Computed values

| Compound | Space group | System | Functional | Remark | Result |
|---|---|---|---|---|---|
| SnTe(100) grown on ZrSiO4(110) | - | - | r2SCAN+rVV10 | - | work of separation 0.31 J/m²; shortest distance across 2.79 Å; interface dipole 0.04 eV |
| β-nickel pyrophosphate(11-1) surface | - | top layer a half-occupied layer of O, then a half-occupied layer of O and P | r2SCAN+U | - | moment within spheres of topmost atoms (Ni) 1.68 μB |
| ScGaN2 | R-3m | under uniaxial strain of +2% in the [0001] direction | PET-OMat-S+D3(BJ) (machine-learned potential) | - | mean lattice thermal conductivity at 300 K 9.030 W/(m K); lattice thermal conductivity across the c axis at 300 K 9.725 W/(m K); lattice thermal conductivity along the c axis at 300 K 7.639 W/(m K); mean lattice thermal conductivity at 300 K with a single isotope of each element 9.065 W/(m K) |
| Lu2Ru2O7 | Fd-3m | Lu_Ru + Ru_Lu antisite pair, charge: 0 | r2SCAN meta-GGA | - | energy to exchange two nearby atoms 3.08 eV |
| CsAg | Fm-3m | - | r2SCAN meta-GGA | - | density 3.64 g/cm³; cohesive energy 1.61 eV/atom |
| Rb5PdO2I | P4/mmm | - | r2SCAN+rVV10 | - | formation energy -1.1 eV per atom |
| MgZrNi2Bi2 | Fdd2 | Ta_Zr defect, 1/4 substitution | WC | doubtful: it includes the strain energy of another functional's geometry | substitution energy 2.0 eV |
| Ca2MgIr4Sn3 | P-4m2 | - | r2SCAN meta-GGA | - | formation energy -0.5 eV per atom |